DFT results

| crystal | space group | functional | electron Frohlich coupling | electron polaron binding [meV] | electron polaron mass [m_e] | mean longitudinal polar phonon [meV] |
|---|---|---|---|---|---|---|
| tetragonal BaGaAlTe4 | P4/nbm, No. 125 | r2SCAN+rVV10 and r2SCAN | 0.648 | 14 | 0.30 | 21 |